Simulation summary

Compound & Space group & System & Method & Remark & Formation energy [eV atom⁻¹] & experiment \\
\hline
LiBaMgGaSiN₄ & #82 & - & r²SCAN & - & -1.00 & - \\
CoGe₃ & #64 & - & r²SCAN & - & 0.09 & - \\
KSrLaBr₆ & #163 & - & r2SCAN+rVV10 & - & -2.21 & - \\
Al₂SiTe & #122 & - & HSE06 & - & -0.22 & - \\
K₇YIrTa₇O₂₄ & #1 & - & r2SCANh & - & -2.84 & - \\
LaYW₂N₆ & #38 & - & PBEsol & - & -1.04 & - \\
Ga₂Y₃N₅ & #160 & - & MACE-MPA-0 (machine-learned potential) & - & -0.93 & - \\
BaAuAgGe₂ & #119 & - & SCAN+rVV10 & - & -0.54 & - \\
YTi2N3 & P-3m1 & - & RPA@r2SCAN & - & -1.72 & - \\
KBa2BiO5 & Immm & - & r2SCAN+rVV10 & - & -2.11 & - \\
CsNaMnSe₃ & #11 & - & r2SCAN+rVV10 & - & -0.99 & - \\
Mg₆PtAg & #139 & - & BLYP & - & -0.36 & - \\
LaPtCu₂ & #160 & - & HSE06 & - & -0.57 & - \\
YBiCoS5 & P-1 & - & r2SCAN+rVV10 & - & -1.02 & - \\
CaLaMnTaO₆ & #4 & - & r2SCAN+U & - & -3.27 & - \\
BaInGa₂ & #62 & - & r²SCAN & - & -0.53 & - \\
Cs₂MgTe₂ & #72 & - & r2SCAN+rVV10 & - & -1.29 & - \\
Bi2SbSe4 & Imma & - & MS-PBEl & doubtful: it includes the strain energy of another functional's geometry & -0.20 & - \\
Y₂RuCu & #225 & - & r²SCAN & - & -0.31 & - \\
montebrasite (LiAl(PO₄)(OH)) & - & - & r²SCAN & - & -2.56 & - \\
BaBe2PAs & I4mm & - & rSCAN & doubtful: it includes the strain energy of another functional's geometry & -0.81 & - \\
AgAu & #166 & - & r²SCAN & - & -0.06 & Ag0.5Au0.5 (alloy, Fm-3m): formation enthalpy = -0.95 kcal/mol (solid solution) \\
BaLa2O4 & Cmcm & - & PBEsol & - & -3.24 & - \\
Ta₄Nb₂Au₃C₃ & #15 & - & r²SCAN & - & -0.49 & - \\
MgAg2SnSe4 & I-42m & - & r2SCAN+rVV10 & doubtful: it includes the strain energy of another functional's geometry & -0.55 & - \\
Sc3HgO & Pm-3m & - & r²SCAN & - & -1.63 & - \\
LaNiPtGa₂ & #129 & - & r²SCAN & - & -0.81 & - \\
MnₓZn₁₋ₓPd (x = 0.75) & #123 & disordered solid solution & r²SCAN & - & -0.55 & - \\
AcIrH₄ & #15 & - & r²SCAN & - & -0.66 & - \\
Pd₁₂Pt₅Ag & #12 & - & r²SCAN & - & -0.02 & - \\
AgNiNpO₆ & #163 & - & r2SCAN+U & - & -1.58 & - \\
Rb₂GeOSeS & #12 & - & r2SCAN+rVV10 & - & -1.38 & - \\